| Crystal | Space group | Functional | Result |
|---|---|---|---|
| La3Mg2Co | Cmmm, #65 | r2SCAN | nearest neighbours (La–Co) 2.70 Å; nearest neighbours (Mg–Mg) 3.15 Å |
| ScAgIn | P-6m2, #187 | r2SCAN | nearest neighbours (Ag–In) 2.74 Å; nearest neighbours (Sc–Ag) 3.17 Å |
| Cs2PbYbCl6 | Fm-3m, #225 | r²SCAN+rVV10 | nearest neighbours (Yb–Cl) 2.67 Å; nearest neighbours (Pb–Cl) 2.83 Å; nearest neighbours (Cs–Cl) 3.89 Å |
| Gd2Zn(SO4)2(TeO3)2 | P-1, #2 | r2SCAN | nearest neighbours (S–O) 1.47 Å; nearest neighbours (Te–O) 1.88 Å; nearest neighbours (Zn–O) 2.02 Å; nearest neighbours (Gd–O) 2.30 Å |
| Sc2S2BrCl | Pmm2, #25 | r²SCAN+rVV10 | nearest neighbours (Sc–Cl) 2.51 Å; nearest neighbours (Sc–S) 2.56 Å; nearest neighbours (Sc–Br) 2.64 Å |
| Ca2LaPaO6 | R3, #146 | r2SCAN | nearest neighbours (Pa–O) 2.19 Å; nearest neighbours (Ca–O) 2.31 Å; nearest neighbours (La–O) 2.37 Å |
| C13H12O5 | P21, #4 | r²SCAN+rVV10 | nearest neighbours (H–O) 0.98 Å; nearest neighbours (C–H) 1.08 Å; nearest neighbours (C–O) 1.21 Å; nearest neighbours (C–C) 1.34 Å |
| YIrPdGe2 | I-4m2, #119 | r2SCAN | nearest neighbours (Ge–Ge) 2.46 Å; nearest neighbours (Ir–Ge) 2.48 Å; nearest neighbours (Pd–Ge) 2.48 Å; nearest neighbours (Y–Ge) 3.19 Å |
| Eu2GeOsO8 | C2 | r2SCAN | nearest neighbours (Ge–O) 1.74 Å; nearest neighbours (Os–O) 1.80 Å; nearest neighbours (Eu–O) 2.30 Å |
| Ca2LaZn2In2 | R-3m, #166 | r2SCAN | nearest neighbours (Zn–In) 2.74 Å; nearest neighbours (Ca–In) 3.17 Å; nearest neighbours (La–Zn) 3.36 Å |
| NiAuGa | C2/m, #12 | r2SCAN | nearest neighbours (Ni–Ga) 2.43 Å; nearest neighbours (Au–Ga) 2.60 Å |
| Ba2FeWO6 | Immm, #71 | r²SCAN+U | nearest neighbours (W–O) 1.93 Å; nearest neighbours (Fe–O) 2.13 Å; nearest neighbours (Ba–O) 2.86 Å |
| Rb3Ce(BO3)2 | P-3m1, #164 | r²SCAN+U | nearest neighbours (B–O) 1.39 Å; nearest neighbours (Ce–O) 2.40 Å; nearest neighbours (Rb–O) 2.89 Å |
| RbBaMoF6 | P-31c, #163 | r²SCAN+U | nearest neighbours (Mo–F) 2.07 Å; nearest neighbours (Ba–F) 2.63 Å; nearest neighbours (Rb–F) 2.75 Å |
| SrMg2ZnGe | I4mm, #107 | r2SCAN | nearest neighbours (Zn–Ge) 2.51 Å; nearest neighbours (Mg–Ge) 2.77 Å; nearest neighbours (Sr–Ge) 3.36 Å |
| Ca2C | P4/mmm, #123 | r2SCAN | nearest neighbours (C–C) 1.29 Å; nearest neighbours (Ca–C) 2.44 Å; nearest neighbours (Ca–Ca) 3.74 Å |